## iron dinitride [No. 58], Fe-site Zn (Zn_Fe), site fraction 1/8
HSEsol results
density of states within about 0.4 eV of the Fermi level: 0.131 states/eV per atom